Calculated properties

Calculations on NbCu (space group Cmcm, #63) with r²SCAN yield an electrons per atom (filled shells, Nb 4d) of 4.4, a band centre from the Fermi level (filled shells, Nb 4d) of -2.05 eV, an electrons per atom (filled shells, Cu 3d) of 9.7 and a band centre from the Fermi level (filled shells, Cu 3d) of -3.34 eV.
Calculations on Gd3PuB24 (space group P4/mmm, #123) with r²SCAN yield an electrons per atom (filled shells, Pu 5f) of 5.6, a band centre from the Fermi level (filled shells, Pu 5f) of -0.82 eV, an electrons per atom (filled shells, B 2p) of 2.5 and a band centre from the Fermi level (filled shells, B 2p) of -6.04 eV.
With r²SCAN, we obtain for Co2Rh9Ir (space group P4/mmm) an electrons per atom (filled shells, Co 3d) of 7.5, a band centre from the Fermi level (filled shells, Co 3d) of -2.88 eV, an electrons per atom (filled shells, Rh 4d) of 8.2, a band centre from the Fermi level (filled shells, Rh 4d) of -3.07 eV, an electrons per atom (filled shells, Ir 5d) of 7.8 and a band centre from the Fermi level (filled shells, Ir 5d) of -3.64 eV.
Calculations on Nb12IrPt3 (space group Pmmm) with r²SCAN yield an electrons per atom (filled shells, Nb 4d) of 4.2, a band centre from the Fermi level (filled shells, Nb 4d) of -2.42 eV, an electrons per atom (filled shells, Ir 5d) of 7.7, a band centre from the Fermi level (filled shells, Ir 5d) of -3.64 eV, an electrons per atom (filled shells, Pt 5d) of 8.7 and a band centre from the Fermi level (filled shells, Pt 5d) of -4.46 eV.
Calculations on ScRhInAl4 (space group P4/mmm, #123) with r²SCAN yield an electrons per atom (filled shells, Sc 3d) of 2.1, a band centre from the Fermi level (filled shells, Sc 3d) of -2.08 eV, an electrons per atom (filled shells, Rh 4d) of 8.5, a band centre from the Fermi level (filled shells, Rh 4d) of -3.62 eV, an electrons per atom (filled shells, In 5s) of 1.0 and a band centre from the Fermi level (filled shells, In 5s) of -6.48 eV.
Calculations on Sr2PtAg3 (space group Cm, #8) with r²SCAN yield an electrons per atom (filled shells, Pt 5d) of 9.5, a band centre from the Fermi level (filled shells, Pt 5d) of -2.27 eV, an electrons per atom (filled shells, Ag 4d) of 9.9 and a band centre from the Fermi level (filled shells, Ag 4d) of -4.83 eV.
Calculations on FrCuNpTe3 (space group Cmcm, #63) with r2SCAN+rVV10 yield an electrons per atom (filled shells, Cu 3d) of 9.8, a band centre from the valence band top (filled shells, Cu 3d) of -1.89 eV, an electrons per atom (filled shells, Np 6d) of 2.4, an electrons per atom (filled shells, Np 5f) of 4.0, a band centre from the valence band top (filled shells, Np 5f) of -0.85 eV and an electrons per atom (filled shells, Te 5s) of 1.7.
Calculations on Ba4Ga6O12S (space group I-43m, #217) with r²SCAN yield an electrons per atom (filled shells, Ba 5p) of 5.9, a band centre from the valence band top (filled shells, Ba 5p) of -11.13 eV, an electrons per atom (filled shells, Ga 4s) of 0.5, a band centre from the valence band top (filled shells, Ga 4s) of -6.16 eV, an electrons per atom (filled shells, Ga 4p) of 0.8 and a band centre from the valence band top (filled shells, Ga 4p) of -3.62 eV.
With r²SCAN, we obtain for Sc6AgIn5 (space group P2/m, #10) an electrons per atom (filled shells, Sc 3d) of 1.9, a band centre from the Fermi level (filled shells, Sc 3d) of -1.60 eV, an electrons per atom (filled shells, Ag 4d) of 9.8, a band centre from the Fermi level (filled shells, Ag 4d) of -5.11 eV, an electrons per atom (filled shells, In 5s) of 1.2 and a band centre from the Fermi level (filled shells, In 5s) of -6.04 eV.
With r²SCAN, we obtain for TiCoPdGa (space group F-43m) an electrons per atom (filled shells, Ti 3d) of 2.9, a band centre from the Fermi level (filled shells, Ti 3d) of -2.42 eV, an electrons per atom (filled shells, Co 3d) of 7.8, a band centre from the Fermi level (filled shells, Co 3d) of -2.59 eV, an electrons per atom (filled shells, Pd 4d) of 9.2 and a band centre from the Fermi level (filled shells, Pd 4d) of -4.36 eV.
With r2SCAN+U, we obtain for Mn3WO6 (space group R-3, #148) an electrons per atom (filled shells, Mn 3d) of 5.2, a band centre from the valence band top (filled shells, Mn 3d) of -2.49 eV, an electrons per atom (filled shells, W 5d) of 3.0, a band centre from the valence band top (filled shells, W 5d) of -5.77 eV, an electrons per atom (filled shells, O 2p) of 5.1 and a band centre from the valence band top (filled shells, O 2p) of -3.90 eV.
With r²SCAN, we obtain for HfTa3N6 (space group P21/m, #11) an electrons per atom (filled shells, Hf 5d) of 2.1, a band centre from the Fermi level (filled shells, Hf 5d) of -4.81 eV, an electrons per atom (filled shells, Ta 5d) of 2.7, a band centre from the Fermi level (filled shells, Ta 5d) of -5.59 eV, an electrons per atom (filled shells, N 2p) of 4.1 and a band centre from the Fermi level (filled shells, N 2p) of -4.88 eV.
With r²SCAN, we obtain for SrLa2Au3 (space group P4/mmm, #123) an electrons per atom (filled shells, La 5d) of 2.3, a band centre from the Fermi level (filled shells, La 5d) of -2.44 eV, an electrons per atom (filled shells, La 4f) of 0.2, a band centre from the Fermi level (filled shells, La 4f) of -2.27 eV, an electrons per atom (filled shells, Au 5d) of 9.6 and a band centre from the Fermi level (filled shells, Au 5d) of -4.78 eV.
Calculations on Cs2NaAlAs2 (space group Ibam) with r2SCAN+rVV10 yield an electrons per atom (filled shells, Cs 5p) of 5.9, a band centre from the valence band top (filled shells, Cs 5p) of -9.53 eV, an electrons per atom (filled shells, Al 3p) of 1.9, an electrons per atom (filled shells, As 4s) of 1.6, a band centre from the valence band top (filled shells, As 4s) of -9.59 eV and an electrons per atom (filled shells, As 4p) of 4.4.
With r²SCAN, we obtain for Tl4Pa3SbO12 (space group Im-3m, #229) an electrons per atom (filled shells, O 2p) of 4.7 and a band centre from the valence band top (filled shells, O 2p) of -2.60 eV.
Calculations on Zn4Ga5Al2 (space group Immm, #71) with r²SCAN yield an electrons per atom (filled shells, Zn 3d) of 10, a band centre from the Fermi level (filled shells, Zn 3d) of -7.85 eV, an electrons per atom (filled shells, Ga 4s) of 1.2, a band centre from the Fermi level (filled shells, Ga 4s) of -6.21 eV, an electrons per atom (filled shells, Ga 4p) of 2.4 and a band centre from the Fermi level (filled shells, Ga 4p) of -4.10 eV.
Calculations on Cs2TeOF4 (space group Cmcm, #63) with r²SCAN yield an electrons per atom (filled shells, Cs 5p) of 6.0, a band centre from the valence band top (filled shells, Cs 5p) of -5.77 eV, an electrons per atom (filled shells, Te 5s) of 1.4, a band centre from the valence band top (filled shells, Te 5s) of -7.07 eV, an electrons per atom (filled shells, Te 5p) of 1.7 and a band centre from the valence band top (filled shells, Te 5p) of -3.53 eV.
Calculations on Ca2Rh3CuAs4 (space group P-4m2, #115) with r²SCAN yield an electrons per atom (filled shells, Rh 4d) of 8.4, a band centre from the Fermi level (filled shells, Rh 4d) of -2.84 eV, an electrons per atom (filled shells, Cu 3d) of 9.7, a band centre from the Fermi level (filled shells, Cu 3d) of -3.22 eV, an electrons per atom (filled shells, As 4s) of 1.7 and a band centre from the Fermi level (filled shells, As 4s) of -11.82 eV.
With r2SCAN+rVV10, we obtain for BiP (space group C2/m) an electrons per atom (filled shells, Bi 6s) of 1.9, a band centre from the Fermi level (filled shells, Bi 6s) of -10.79 eV, an electrons per atom (filled shells, Bi 6p) of 3.0, a band centre from the Fermi level (filled shells, Bi 6p) of -2.71 eV, an electrons per atom (filled shells, P 3p) of 3.4 and a band centre from the Fermi level (filled shells, P 3p) of -4.11 eV.
With r²SCAN, we obtain for Ni5SiSb (space group P4/mmm, #123) an electrons per atom (filled shells, Ni 3d) of 8.9, a band centre from the Fermi level (filled shells, Ni 3d) of -2.17 eV, an electrons per atom (filled shells, Si 3p) of 3.2, a band centre from the Fermi level (filled shells, Si 3p) of -4.50 eV, an electrons per atom (filled shells, Sb 5s) of 1.6 and a band centre from the Fermi level (filled shells, Sb 5s) of -11.16 eV.
Calculations on InSbO4 (space group I41md, #109) with r²SCAN yield an electrons per atom (filled shells, Sb 5p) of 1.1, a band centre from the valence band top (filled shells, Sb 5p) of -4.71 eV, an electrons per atom (filled shells, O 2p) of 5.0 and a band centre from the valence band top (filled shells, O 2p) of -2.47 eV.
With r²SCAN, we obtain for YPdCu (space group C2/m, #12) an electrons per atom (filled shells, Y 4d) of 2.0, a band centre from the Fermi level (filled shells, Y 4d) of -2.60 eV, an electrons per atom (filled shells, Pd 4d) of 9.4, a band centre from the Fermi level (filled shells, Pd 4d) of -3.31 eV, an electrons per atom (filled shells, Cu 3d) of 9.7 and a band centre from the Fermi level (filled shells, Cu 3d) of -3.05 eV.
Calculations on CsAcNb2O7 (space group P4/mmm) with r²SCAN yield an electrons per atom (filled shells, Nb 4d) of 2.5, a band centre from the valence band top (filled shells, Nb 4d) of -3.71 eV, an electrons per atom (filled shells, O 2p) of 4.8 and a band centre from the valence band top (filled shells, O 2p) of -2.28 eV.
With r²SCAN, we obtain for EuAuP (space group P63/mmc, #194) an electrons per atom (filled shells, Eu 5d) of 1.6, an electrons per atom (filled shells, Eu 4f) of 6.9, a band centre from the Fermi level (filled shells, Eu 4f) of -0.33 eV, an electrons per atom (filled shells, Au 5d) of 9.5, a band centre from the Fermi level (filled shells, Au 5d) of -5.66 eV and an electrons per atom (filled shells, P 3p) of 3.9.
With r²SCAN, we obtain for Ba2Pd3Sn (space group R-3m) an electrons per atom (filled shells, Sn 5p) of 3.4 and a band centre from the Fermi level (filled shells, Sn 5p) of -2.53 eV.
Calculations on Ti5Co3 (space group P4/mmm, #123) with r²SCAN yield an electrons per atom (filled shells, Ti 3d) of 3.0, a band centre from the Fermi level (filled shells, Ti 3d) of -1.67 eV, an electrons per atom (filled shells, Co 3d) of 7.8 and a band centre from the Fermi level (filled shells, Co 3d) of -2.49 eV.
With r²SCAN, we obtain for GdAgP4O12 (space group P21/c, #14) an electrons per atom (filled shells, P 3p) of 1.1, a band centre from the valence band top (filled shells, P 3p) of -6.51 eV, an electrons per atom (filled shells, O 2p) of 4.9 and a band centre from the valence band top (filled shells, O 2p) of -3.91 eV.
With r2SCAN+rVV10, we obtain for C13H7Cl3O2 (space group P-1, #2) an electrons per atom (filled shells, Cl 3p) of 5.1 and a band centre from the valence band top (filled shells, Cl 3p) of -2.92 eV.
Calculations on DyMnGe (space group Pnma, #62) with r²SCAN yield an electrons per atom (filled shells, Dy 5d) of 2.3, a band centre from the Fermi level (filled shells, Dy 5d) of -2.25 eV, an electrons per atom (filled shells, Mn 3d) of 5.5, a band centre from the Fermi level (filled shells, Mn 3d) of -3.17 eV, an electrons per atom (filled shells, Ge 4s) of 1.4 and a band centre from the Fermi level (filled shells, Ge 4s) of -9.00 eV.
Calculations on V3CoNi2 (space group P4/mmm) with r²SCAN yield an electrons per atom (filled shells, V 3d) of 4.0, a band centre from the Fermi level (filled shells, V 3d) of -1.95 eV, an electrons per atom (filled shells, Co 3d) of 7.8, a band centre from the Fermi level (filled shells, Co 3d) of -2.26 eV, an electrons per atom (filled shells, Ni 3d) of 8.8 and a band centre from the Fermi level (filled shells, Ni 3d) of -2.47 eV.
Calculations on Ba2Pd6SiP (space group R-3m, #166) with r²SCAN yield an electrons per atom (filled shells, P 3p) of 3.9 and a band centre from the Fermi level (filled shells, P 3p) of -4.29 eV.
With r2SCAN+U, we obtain for Rb2KCeF6 (space group P21/c, #14) an electrons per atom (filled shells, Ce 4f) of 1.2, a band centre from the valence band top (filled shells, Ce 4f) of -0.50 eV, an electrons per atom (filled shells, F 2p) of 5.6 and a band centre from the valence band top (filled shells, F 2p) of -5.28 eV.